[HSE] FePdNi3(100) surface [P-1], 8.2 Å film: net spin moment = 1.27 Bohr magnetons per atom
[HSE] SiO2 glass, Mn substituting for Si (Mn_Si) (remark: this method missed its lab check; a learned potential made the glass; HSE06 spreads holes too much in silica; often inside a band): std. dev. over sites, vertical level vs. VBM, 0 → +1 = 0.20 eV, std. dev. over sites, vertical level vs. VBM, -1 → -2 = 0.19 eV
[r²SCAN] La4Os6O19(110) surface [I23], outermost layer O, subsurface Os: work function Φ = 3.98 eV
[r²SCAN] NiRhNbO6 [P42nm]: Néel temperature = 270 K, magnetic transition temperature (MFA) = 346 K, magnon bandwidth W = 155 meV, maximum magnon velocity v_max = 34 km s⁻¹, minimum spin-wave velocity = 24 km s⁻¹
[r²SCAN] RhSn on AlP(110): interfacial energy γ = 0.95 J/m^2
[r²SCAN+U] SrMn2(P2O7)2 [P-1]: elastic stiffness C44 = 40.1 GPa, elastic stiffness C55 = 55.6 GPa, elastic stiffness C66 = 30.7 GPa, elastic stiffness C14 = -5.8 GPa, elastic stiffness C15 = -22.4 GPa, elastic stiffness C16 = 6.5 GPa
[LDA+SOC] β-mercury sulfide, +3% biaxial strain in the (001) plane: lowest q = 0 optical phonon frequency ν_opt (minus sign if imaginary) = 159.0 cm^-1
[GGA-PBEsol] Sc2InAl3N6 [P3m1]: ΔH_f = -1.23 eV/atom
[r²SCAN+rVV10 shifted to the HSE06 gap] C12H11NO3 [Pc]: long-wavelength refractive index = 1.76, electronic contribution to the dielectric constant = 3.11, n at 589 nm = 1.81, zero-frequency electronic birefringence Δn(0) = 0.242, Δn at 589 nm = 0.268, reciprocal dispersive power = 22
[r²SCAN+rVV10] K2SnGeCl6 [R3]: energy offset between the first and second valence bands = 2.04 eV
[r²SCAN+rVV10] C6H3B3F9K3(011) surface [P-1], outermost layer F, subsurface F, half a layer of K, BF, H and F: vertical relaxation of surface fluorine (negative towards the centre of the slab) = 0.04 Å
[r²SCAN+rVV10] C10H8N6O4Tl2 [P2_1/c]: Tl 6s electron count per atom (filled states) = 1.9, centre of gravity of the occupied Tl 6s states with respect to the top of the valence band = -3.23 eV, Tl 6p electron count per atom (filled states) = 0.5, centre of gravity of the occupied Tl 6p states with respect to the top of the valence band = -4.14 eV, C 2p electron count per atom (filled states) = 2.4, centre of gravity of the occupied C 2p states with respect to the top of the valence band = -5.74 eV
[r²SCAN] Hf3VGa2N2 [P3m1]: maximum ρλ over the transport axes = 224 ×10⁻¹⁶ Ω m²
[r²SCAN] CaCo4In6 [I-42m]: maximum ρλ over the transport axes = 575 ×10⁻¹⁶ Ω m²
[r²SCAN] ErPt2 contact to Si (111): interfacial energy γ = -0.88 J/m^2
[r²SCAN] Sc5O6 [C2/m]: absolute reflectance anisotropy between polarizations at 633 nm = 16 points, imaginary part of the interband dielectric function averaged over 800–2500 nm = 8.5, average 700–1350 nm optical absorption per particle volume for a small spherical nanoparticle in water = 8.2 μm² per μm³, average 400–700 nm optical absorption per particle volume for a small spherical nanoparticle in water = 62.5 μm² per μm³
[GGA-PBEsol] MgCd4SeTe4 [Imm2]: lowest q = 0 optical phonon frequency ν_opt (minus sign if imaginary) = 28.24 cm^-1
[r²SCAN+U] CoGe(BO3)2 [R-3], at 300 K: frequency at which the normalised accumulated lattice thermal conductivity reaches 50% = 113 cm^-1, frequency at which the normalised accumulated lattice thermal conductivity reaches 90% = 238 cm^-1
[dielectric-dependent PBE0] a-Hf2Sc2O7 gate dielectric on ML WSe2 (remark: a learned potential made the glass; this method failed its lab check): calculated gate dielectric bandgap = 6.078 eV
[r²SCAN] Ti2Ru3Sb2 [R3m] (remark: signs depend on the cell's orientation): linear electrooptic coefficient r33 (electronic only) = -0.25 pm/V, linear electrooptic coefficient r51 (electronic only) = 0.09 pm/V, linear electrooptic coefficient r13 (electronic only) = 0.08 pm/V, linear electrooptic coefficient r22 (electronic only) = -0.59 pm/V
[r²SCAN+U] Mn3Cr3Sn2O16 [Cm]: effective density of states at the valence band edge at room temperature = 6.5e+19 cm^-3, splitting between the top valence band and the next same-spin band = 0.35 eV, E_VBM − E_VBM(opposite spin) = 1.03 eV
[r²SCAN+rVV10] Sc4Bi3 [I-43d]: bulk modulus B_0 = 70 GPa
[PET-MAD-S 1.6 (machine-learned potential)] Sn2SiC [P3m1]: ΔH_f = 0.50 eV/atom
[r²SCAN] Pd2Al [I4/mmm], (107) surface: surface energy = 1.64 J/m^2
[PET-MAD-S 1.6 (machine-learned potential)] YScSn2 [Pm]: V/N = 25.9 Å³ per atom
[PBEsol+D3(BJ)] HgZn2S3(010) surface [Fdd2], 17.6 Å film (remark: doubtful: it includes the strain energy of another functional's geometry): surface energy = 0.62 J/m^2
[r²SCAN] BaIrCuAl5 [Imm2]: ρ_a(300 K) = 11 micro-ohm cm, electrical resistivity along the b axis at room temperature = 29 micro-ohm cm, c-axis resistivity at room temperature = 27 micro-ohm cm
[r²SCAN+rVV10] orthorhombic CaZrO3 (010)/hexagonal MoN (10-10) interface (remark: this method missed its lab check): total (electronic + ionic) dielectric constant of the film's bulk phase along the interface normal = 49.4, bulk electronic dielectric constant of the film material normal to the interface = 4.23
[r²SCAN shifted to the HSE06 gap] Ta2Rh2InSb [I-42d]: long-wavelength refractive index = 4.17, electronic contribution to the dielectric constant = 17.4, n at 589 nm = 5.59, zero-frequency electronic birefringence Δn(0) = 0.008, Δn at 589 nm = 0.095, lowest photon energy with direct absorption coefficient α_dir ≥ 1 μm⁻¹ = 1.60 eV
[r²SCAN] CaCoN3 [C2/m], (010) surface, ending in CaCoN3 over CaCoN3: sphere-integrated magnetic moment of the topmost cobalt atoms = 1.02 Bohr magnetons
[r²SCAN] ZnCoON [P4/nmm]: single-axis rms displacement u_rms (Zn, 298 K) = 0.100 Å, single-axis rms displacement u_rms (Co, 298 K) = 0.075 Å, single-axis rms displacement u_rms (O, 298 K) = 0.088 Å, single-axis rms displacement u_rms (N, 298 K) = 0.085 Å
[r²SCAN shifted to the HSE06 gap] CdZnO2 [Pmn21]: calculated E_onset − E_g = 0.01 eV, lowest photon energy with direct absorption coefficient α_dir ≥ 10 μm⁻¹ = 1.96 eV, direct contribution to the absorption coefficient at 589 nm = 11 per μm, ideal PCE at 0.5 μm absorber thickness (direct transitions only) = 31.9 %